Compound & Space group & Theory & ΔEf [eV atom⁻¹] & measured \\
\hline
WMoO₅ & Amm2 & HSE06 & -1.91 & - \\
C4H11NO2Se & Pmn21 & rVV10 & -0.25 & - \\
VZrN & P3m1 & MACE-MPA-0 (machine-learned potential) & -0.94 & - \\
SrMoO₄ (strontium molybdate(VI)) & P2₁/c & r²SCAN+U & -2.62 & SrMoO4 (I41/a): formation enthalpy = -370 kcal/mol, or -2.67 eV/atom (298 K) \\